SCAN+rVV10 predicts that Ga2PAs (R-3m, rhombohedral) has a cell volume V (hexagonal axes, 24 atoms) of 515.9 Å³.
PBEsol predicts that Sc4Ni3Sn (C2/m) has a cell volume V of 269.2 Å³ and a number of formula units Z of 2.
r2SCAN+rVV10 predicts that CuGe2Sb2 (P-3m1, trigonal) has a cell volume V (Z = 16) of 1838 Å³ and a volume per atom of 22.98 Å³.
r2SCAN predicts that BaLaF5 (R-3m, rhombohedral) has a cell volume V (hexagonal axes) of 680.8 Å³, a number of formula units Z of 6 and a volume per atom of 16.21 Å³.
MACE-MPA-0 (machine-learned potential) gives Cu5SbAsO10 (P1, triclinic) a cell volume V (17 atoms) of 215.6 Å³ and a volume per atom of 12.68 Å³.
r2SCAN predicts that Ti2NbCo (Cmmm) has a cell volume V (8 atoms) of 121.4 Å³ and a volume per atom of 15.17 Å³.
MS2 gives CePdGa6 (P4/mmm, tetragonal) a cell volume V (8 atoms) of 146.0 Å³ and a volume per atom of 18.25 Å³.
r2SCAN predicts that LuThIr4 (F-43m, cubic) has a cell volume V (Z = 4) of 436.3 Å³.
HSE06 predicts that ZnSe (R3m, rhombohedral) has a cell volume V (hexagonal axes) of 417.1 Å³, a number of atoms in the cell of 18 and a volume per atom of 23.17 Å³.
r2SCAN+U gives VP3O9 (P2_12_12_1, orthorhombic) a cell volume V of 613.1 Å³ and a number of atoms in the cell of 52.
r2SCAN gives BiSc(BO3)2 (R-3) a cell volume V (hexagonal axes, 30 atoms) of 342.0 Å³.
PBE+U predicts that Gd8CoAl3 (P6_3mc, hexagonal) has a cell volume V of 642.7 Å³, a number of formula units Z of 2 and a volume per atom of 26.78 Å³.